Simulation summary

| Compound | Space group | Case | Theory | Cubic forces at classical thermal displacements percent of harmonic | Four phonon percent of heat carrying phonons scattering | Tunnelling percent of conductivity |
|---|---|---|---|---|---|---|
| alpha-VTeO4 | - | evaluated at temperature T = 600 K | r2SCAN+U+rVV10 | 21 | 12 | 17 |
| monoclinic TeO2 | C2, monoclinic | evaluated at temperature T = 300 K | r2SCAN | 15 | 18 | 21 |
| trigonal Li3LaBi2 | P-3m1, trigonal | evaluated at temperature T = 300 K | r2SCAN | 20 | 27 | 2 |
| orthorhombic MgAlON | Pca2_1, orthorhombic | evaluated at temperature T = 600 K | r2SCAN | 20 | 8 | 3 |
| Ge2SiSe4 | P21/c | at 300 K | r2SCAN+rVV10 | 18 | 9 | 23 |
| monoclinic MoO(P2O7) | C2/m, monoclinic | evaluated at temperature T = 300 K | r2SCAN+rVV10 | 13 | 20 | 8 |
| monoclinic TaNbO5 | Cc, monoclinic | evaluated at temperature T = 300 K | r2SCAN | 14 | 10 | 19 |
| orthorhombic BaPbGeO4 | P2_12_12_1, orthorhombic | evaluated at temperature T = 300 K | r2SCAN | 18 | 14 | 19 |
| titanite-type CaAlSiO4F | - | evaluated at temperature T = 300 K | r2SCAN | 13 | 8 | 9 |
| MgSiO3 post-perovskite | - | evaluated at temperature T = 300 K | r2SCAN | 10 | 11 | 4 |
| Ti3P-type Nb3Si | - | evaluated at temperature T = 600 K | r2SCAN | 17 | 4 | 7 |
| trigonal CaHfWO6 | P-31c, trigonal | evaluated at temperature T = 600 K | r2SCAN | 20 | 13 | 26 |